{"compound": "NaSnP", "space_group": "P63mc", "method": "r2SCAN+rVV10", "single-layer strain on separation from the parent crystal [%]": 2.6, "center-to-center distance between adjacent layers in the bulk [angstrom]": 5.76, "shortest interatomic distance between layers [angstrom]": 3.40}